DFT results

Compound & Symmetry & Theory & Result \\
\hline
monoclinic Li$_{3}$Ni$_{2}$TiO$_{6}$ & C2/m & r2SCAN+U & heat of formation -2.10 eV per atom \\
RbTc(PO4)2 & C2/m & r²SCAN & net magnetization 0.17 μB per atom \\
LaY4S6 & Cmcm & r²SCAN & bare conduction-electron plasma energy E$_{p}$ 3.28 eV; lowest principal unscreened plasma frequency 1.28 eV; lowest volume plasmon energy E$_{p}$ 2.12 eV; width of the transparent region above the plasmon frequency 0.00 eV; LSPR quality factor −ε′/ε″ (λ = 633 nm) 0.51; solar absorptance of an opaque sample 54 % \\
KBi2CuS4 & Cmc21 & r²SCAN & 3p orbital population per K atom (occupied states) 6.0; normalized first moment of the occupied K 3p projected density of states about the VBM -13.82 eV; 6s orbital population per Bi atom (occupied states) 1.9; normalized first moment of the occupied Bi 6s projected density of states about the VBM -10.60 eV; 6p orbital population per Bi atom (occupied states) 2.2; 3d orbital population per Cu atom (occupied states) 9.8 \\
tetragonal MgInGa$_{2}$ & P4/mmm & r²SCAN & 5s orbital population per In atom (occupied states) 1.2; In 5s-band center vs. E$_{F}$ (occupied states) -5.34 eV; 5p orbital population per In atom (occupied states) 2.1; In 5p-band center vs. E$_{F}$ (occupied states) -4.05 eV; 4s orbital population per Ga atom (occupied states) 1.4; Ga 4s-band center vs. E$_{F}$ (occupied states) -5.49 eV \\
hexagonal Sc$_{2}$NbZn$_{6}$ & P6/mmm & r²SCAN & interband ε$_{2}$ at 3 eV 10; interband ε$_{2}$ at 5 eV 9.9 \\
tetragonal CaPt$_{5}$As & P4/mmm & r²SCAN & lightness (L*) 82; a* -1; color parameter b* 0.00; CIELAB chroma C* 1 \\
rhombohedral In$_{3}$Te$_{2}$ & R$\bar{3}$m & r2SCAN+rVV10 & heat of formation -0.34 eV per atom \\